{"formula": "VMo2S4 (vanadium molybdenum sulfide)", "sg": "#12", "xc": "r²SCAN", "unit-cell volume [Å³]": 231.4, "number of atoms in the cell": 14}
{"formula": "MgLa2SiS6", "sg": "#148", "xc": "r²SCAN", "unit cell volume (hexagonal axes, Z = 3) [Å³]": 624.5, "volume per atom [Å³]": 20.82}